BaCu2O2 in I41/amd
functional: PBEsol, harmonic
maximum phonon frequency (PBEsol): 633 cm⁻¹
most negative phonon frequency (PBEsol, 0 if no imaginary modes): 0 cm⁻¹
wavenumber of the softest Γ-point optical mode from DFT-PBEsol (negative when imaginary): 46 cm⁻¹
phonon band centre of the Ba sublattice (DFT-PBEsol): 92 cm⁻¹
single-axis r.m.s. vibration amplitude of barium at 298 K calculated with the PBEsol functional: 0.108 Å

CrMnTe2I in Pnma
functional: r²SCAN
mean atomic volume: 29 Å³ per atom